Computed values

CuLi3Mg4 [P4/mmm, #123] by DFT (r2SCAN) => unscreened Drude ħω_p 6.99 eV, minimum unscreened plasma energy over polarizations 6.51 eV, energy of the lowest plasmon mode 10.58 eV, quasi-static Q_LSPR (−ε1/ε2) at 633 nm 1.1, solar-weighted absorptance of an optically thick sample 22 %, visible light transmittance of a 10 nm film 29 %